Simulation summary

SrFeTaO5 in C2/c
functional: r2SCAN
magnetic moment: 0.00 μB per formula unit

Sr2Re2O9 in P4/nmm
functional: PBEsol
magnetic moment: 0.00 μB per formula unit